First-principles data

We ran PBEsol on Mg2CrMoN4 [P-6m2] (1 + 1 superlattice) and found that its near-Fermi-level density of states (DOS, window half-width ≈ 0.4 eV) is 0.091 states/eV per atom.
We ran HSE12s on Li substituting for Ni (site 3 of 3) in Fe4Pt2Pd5Ni5 [Cm] (20% Li) and found that its near-Fermi-level density of states (DOS, window half-width ≈ 0.4 eV) is 0.253 states/eV per atom, its degree of spin polarisation around EF is -21.06 %, its net spin magnetization integrated over the cell is 19.45 μB and its maximum site-projected spin moment is 3.667 μB.
We ran MS-PBEl on Ti at the Pt position (Ti_{Pt}) in L12 Pt3Al (16.7% Ti) and found that its near-Fermi-level density of states (DOS, window half-width ≈ 0.4 eV) is 0.685 states/eV per atom.
When Y at the Ca position (Y_{Ca}) (site 3 of 5) in SrCa11 [P4/mmm, no. 123] (1 in 22) is calculated with PBEsol, the near-Fermi-level density of states (DOS, window half-width ≈ 0.4 eV) is 1.268 states/eV per atom.
When Hf at the Y position (Hf_{Y}) in YRh2PtB [P2/m, no. 10] (1 in 6) is calculated with HSE06, the near-Fermi-level density of states (DOS, window half-width ≈ 0.4 eV) is 0.260 states/eV per atom.
When La2Ni2GeAs [P-6m2, no. 187] is calculated with r2SCAN+SOC, the near-Fermi-level density of states (DOS, window half-width ≈ 0.4 eV) is 0.657 states/eV per atom.
When TaW3S5Se3 [Cm, no. 8] (+2% biaxial strain in the (100) plane, other dimensions held) is calculated with rev-vdW-DF2, the near-Fermi-level density of states (DOS, window half-width ≈ 0.4 eV) is 0.268 states/eV per atom, the E_strain is 11.33 meV per atom and the avg. in-plane stress (+ = tension) is 4.691 GPa.
When VW3O8 [Immm, no. 71] is calculated with r²SCAN, the near-Fermi-level density of states (DOS, window half-width ≈ 0.4 eV) is 0.315 states/eV per atom, the degree of spin polarisation around EF is -21.72 % and the maximum site-projected spin moment is 1.784 μB.
When Al at the Sn position (Al_{Sn}) (site 1 of 3) in ordered Sn0.375Ge0.625 [Pmm2, no. 25] (1 in 12) is calculated with r²SCAN, the near-Fermi-level density of states (DOS, window half-width ≈ 0.4 eV) is 0.139 states/eV per atom.
We ran PBEsol on Ti2Mo8AlNi [P-1, no. 2] and found that its near-Fermi-level density of states (DOS, window half-width ≈ 0.4 eV) is 0.969 states/eV per atom, its Hill-averaged shear modulus GH is 76.72 GPa, its VRH Young's modulus is 205.5 GPa, its Poisson's ratio νH in the Hill approximation is 0.340, its longitudinal wave velocity of the polycrystalline aggregate is 5.988 km s⁻¹ and its aggregate shear-wave velocity VS is 2.952 km s⁻¹.
We ran r²SCAN on a neutral Cu-on-Hf antisite defect (Cu_{Hf}) in Cu2HfAs2 [P-3m1, no. 164] (30-atom cell) and found that its near-Fermi-level density of states (DOS, window half-width ≈ 0.4 eV) is 0.272 states/eV per atom.
We ran r2SCAN+D3(BJ)-ATM on a neutral vacancy on the Cu sublattice (V_{Cu}) (6-fold site) in Cu5Sn [F-43m, no. 216] (24-atom cell) and found that its near-Fermi-level density of states (DOS, window half-width ≈ 0.4 eV) is 0.384 states/eV per atom.
When FeCu12In3 [P4/mmm] (+4.5% uniaxial strain along [100], other dimensions held) is calculated with HSE12s, the near-Fermi-level density of states (DOS, window half-width ≈ 0.4 eV) is 0.252 states/eV per atom, the degree of spin polarisation around EF is -6.54 % and the maximum site-projected spin moment is 3.606 μB.
We ran SCAN+rVV10 on 1T-chromium ditelluride [P-3m1, no. 164] and found that its near-Fermi-level density of states (DOS, window half-width ≈ 0.4 eV) is 0.429 states/eV per atom, its degree of spin polarisation around EF is 31.67 % and its maximum site-projected spin moment is 3.122 μB.
When As at the Sn position (As_{Sn}) in Mg6GaSn [P4/mmm, no. 123] (1 in 8) is calculated with MS0, the near-Fermi-level density of states (DOS, window half-width ≈ 0.4 eV) is 0.363 states/eV per atom.
We ran PBEsol on a neutral vacancy on the Ba sublattice (V_{Ba}) (next to 8 Ba) in ordered Ba0.75Sr0.25 [Cmcm, no. 63] (32-atom cell) and found that its near-Fermi-level density of states (DOS, window half-width ≈ 0.4 eV) is 1.501 states/eV per atom.
We ran PBEsol on Al substituting for Co in CeCo3B2 [P6/mmm] (1 in 18) and found that its near-Fermi-level density of states (DOS, window half-width ≈ 0.4 eV) is 0.776 states/eV per atom.
We ran PBEsol on Rh2Pt2Ni3Al7 [P4/mmm, no. 123] and found that its near-Fermi-level density of states (DOS, window half-width ≈ 0.4 eV) is 0.369 states/eV per atom, its Hill-averaged shear modulus GH is 66.42 GPa, its VRH Young's modulus is 178.7 GPa, its elastic modulus C11 is 251.9 GPa, its elastic modulus C12 is 145.7 GPa and its elastic modulus C13 is 179.2 GPa.
When a neutral vacancy on the Zn sublattice (V_{Zn}) (5-fold site) in Ba2MgZn3Ga4 [P-4m2, no. 115] (30-atom cell) is calculated with r2SCAN+SOC, the near-Fermi-level density of states (DOS, window half-width ≈ 0.4 eV) is 0.501 states/eV per atom.
We ran HSE06 on Ti6CSb2 [P-62m, no. 189] and found that its near-Fermi-level density of states (DOS, window half-width ≈ 0.4 eV) is 0.581 states/eV per atom.
When MoPt3Zn2 [P4/mmm, no. 123] is calculated with r2SCAN+SOC, the near-Fermi-level density of states (DOS, window half-width ≈ 0.4 eV) is 0.423 states/eV per atom.
We ran PBEsol on Co21Ga2B6 [Fm-3m, no. 225] (at 4 GPa) and found that its near-Fermi-level density of states (DOS, window half-width ≈ 0.4 eV) is 1.178 states/eV per atom, its degree of spin polarisation around EF is -38.22 % and its maximum site-projected spin moment is 1.515 μB.
When HfZr6N7 [I4/mmm, no. 139] is calculated with PBEsol, the near-Fermi-level density of states (DOS, window half-width ≈ 0.4 eV) is 0.315 states/eV per atom.
We ran r²SCAN on BTl3Al3Sb7 [R3m, no. 160] and found that its near-Fermi-level density of states (DOS, window half-width ≈ 0.4 eV) is 0.100 states/eV per atom.